Simulation summary

compound, symmetry, method, "phonon mean free path at 50% cumulative lattice thermal conductivity at 300 K (BTE, r2SCAN) [nm]", "Γ_4ph/Γ_total of heat-carrying phonons at 300 K (r2SCAN, BTE) [%]"
Cu2Te (copper(I) telluride), "C2/m, no. 12", r²SCAN+rVV10, 17.9, 7.5
Bi2W2O9, Pbcn, r²SCAN, 3.9, 13.0